Simulation summary

tetragonal CaZnPtGe₂ (space group I4̄m2), calcium-site scandium, 1 in 5 / GGA-PBEsol / substitution energy 0.26 eV
monoclinic La₂Co₂Zn₃ (space group C2/m) / r²SCAN / elastic constant (C46) 3.4 GPa
rhombohedral NiRh₂Sn₄ (space group R3̄m) / r²SCAN / resistivity times mean free path along worst axis 34.2 ×10⁻¹⁶ Ω m²
Cr(110)/CaCO₃(101̄4) / r2SCAN+rVV10 / spacing 1.92 Å
monoclinic AgCuS₄ (space group P2/c) / r²SCAN / reflectance (450 nm) 21 % / reflectance (550 nm) 18 % / reflectance (633 nm) 36 % / reflectance (650 nm) 38 %
monoclinic MgAgZn₄Al₆ (space group C2/m) / GGA-PBEsol / bulk modulus 81 GPa
orthorhombic Mg₁₄AlSn (space group Amm2) / r²SCAN / permittivity at 633 nm (ε1) -32 / permittivity at 633 nm (ε2) 14
trigonal KCaBe₂(BO₃)₂F (space group P3̄1c) / r²SCAN / field gradient Vzz (B) 2.64 ×10²¹ V/m² / field gradient's asymmetry (B) 0.00 / quadrupole coupling size (B) 2.59 MHz / highest NQR line (B) 1.30 MHz / field gradient Vzz (O) 6.45 ×10²¹ V/m² / field gradient's asymmetry (O) 0.90
hexagonal TaRh₃ (space group P6₃/mmc), on the lattice of WRh3 / SevenNet-0 (machine-learned potential) / lowest optical phonon at the zone centre (negative if imaginary) 60.52 cm⁻¹
monoclinic ZnTi(BO₃)₂ (space group P2₁/c), boron-site silicon / HSE (remark: further charges may be stable) / transition level above valence band (+1/0) 3.37 eV / transition level below conduction band (+1/0) 1.01 eV
rhombohedral Au₃SbS₃ (space group R3c) / r²SCAN / mean Bader basin volume (Au) 24.4 Å³ / mean Bader basin volume (Sb) 22.5 Å³ / mean Bader basin volume (S) 21.5 Å³
amorphous Hf61Ta39 oxide / r2SCAN+rVV10 (remark: a learned potential made the glass) / density 8.853 g/cm³ / Young's modulus 128.943 GPa / mean coordination of the cations 6.247 / mean bond length 2.065 Å / formation energy -3.437 eV/atom